First-principles data

Compound & Symmetry & System & Theory & Relative coherence contribution to the lattice thermal conductivity at room temperature (BTE, r2SCAN, one element's mass changed) [%] & Four-phonon contribution to the total scattering rate of heat-carrying phonons at room temperature with one element's mass modified (BTE, r2SCAN) [%] & Phonon MFP at 50% κ_L accumulation at room temperature from the r2SCAN BTE with the atomic mass of one element modified [nm] & Lattice thermal conductivity along the a axis at room temperature from the Boltzmann transport equation in r2SCAN with the atomic mass of one element changed [W/(m K)] & κ_L along b at room temperature (r2SCAN, phonon BTE, modified mass for one element) [W/(m K)] & κ_ph ∥ c (300 K, phonon BTE, DFT-r2SCAN, modified mass for one element) [W/(m K)] \\
\hline
CuTaS₃ & Pnma & temperature: 300, mass of: Ta, mass: 51.0 & Boltzmann equation in r2SCAN, with Ta's mass set to 51 & 1.60 & 5.2 & 95.9 & 4.42 & 14.41 & 4.57 \\
Ag2ZnGeSeS3 & Cm & temperature: 300, mass of: Ag, mass: 180.0 & Boltzmann equation in r2SCAN, with Ag's mass set to 180 & 16.10 & 24.0 & 5.0 & 1.02 & 1.07 & 0.64 \\
PdTeIBr & P1̄ & temperature: 300, mass of: Br, mass: 35.5 & Boltzmann equation in r2SCAN+rVV10, with Br's mass set to 35.5 & 5.00 & 10.0 & 15.2 & 2.20 & 2.63 & 0.97 \\
Zn₄TeS₃ & R3m & temperature: 300, grain: 20, mass of: Zn, mass: 32.1 & Boltzmann equation in r2SCAN+rVV10, with Zn's mass set to 32.1 & 2.00 & 14.0 & 62.2 & 15.08 & 15.08 & 7.85 \\
BaSrHgGe & F4̄3m & temperature: 300, mass of: Hg, mass: 65.4 & Boltzmann equation in r2SCAN, with Hg's mass set to 65.4 & 14.95 & 12.7 & 5.2 & 0.87 & 0.87 & 0.87 \\
scandium orthotantalate (ScTaO₄) & I4̄m2 & temperature: 300, mass of: Ta, mass: 121.8 & Boltzmann equation in r2SCAN, with Ta's mass set to 121.8 & 2.47 & 8.6 & 29.0 & 16.29 & 16.29 & 5.14 \\